Computed values

| compound | symmetry | theory | result |
|---|---|---|---|
| SnBiO2Cl | No. 107 | r²SCAN+rVV10 | unit-cell volume 186.1 Å³; number of formula units Z 2 |
| HgBe7S5Se3 | P3m1 | r²SCAN+rVV10 | conventional cell volume (Z = 1) 265.5 Å³ |
| CuAlTe2 (copper aluminum ditelluride) | No. 38 | PBE+D3 | unit cell volume 199.8 Å³; number of atoms in the cell 8 |
| α-tantalum hemicarbide | - | PBEsol | conventional cell volume 40.83 Å³; number of atoms in the cell 3 |
| Bi5Y3Se12 | No. 6 | r2SCAN | cell volume 604.2 Å³; number of formula units Z 1 |
| Mo2Si | No. 140 | PET-OMat-S (machine-learned potential) | unit cell volume 175.0 Å³; number of atoms in the cell 12; volume per atom 14.58 Å³ |
| TaGeSi | I4mm | MACE-MPA-0 (machine-learned potential) | unit-cell volume 92.90 Å³; number of atoms in the cell 6; volume per atom 15.48 Å³ |
| VWTa2C2 | No. 6 | PBEsol | unit cell volume 75.35 Å³; number of atoms in the cell 6 |
| Sc2AlN3 | No. 71 | PBE | unit cell volume 127.3 Å³; number of formula units Z 2 |
| Al3MoHf2 | No. 166 | PBEsol | volume of the conventional unit cell (hexagonal axes) 309.4 Å³; number of atoms in the cell 18 |
| InAl11O17 | P63/mmc | r2SCAN | unit cell volume (58 atoms) 620.0 Å³; volume per atom 10.69 Å³ |
| famatinite Cu3SbS4 | I-42m | LDA | unit cell volume 300.1 Å³; number of formula units Z 2 |
| half-Heusler FeTiSb | - | SevenNet-0 (machine-learned potential) | volume of the conventional unit cell 206.5 Å³; number of formula units Z 4; volume per atom 17.21 Å³ |
| Mg2NbCu3 | P4/mmm | BEEF-vdW | unit-cell volume (6 atoms) 93.81 Å³ |
| Sn4Cu | No. 68 | RPBE | volume of the unit cell 517.2 Å³; number of atoms in the cell 20 |
| RhCr2 | No. 227 | PBEsol | unit-cell volume 287.0 Å³; number of formula units Z 8 |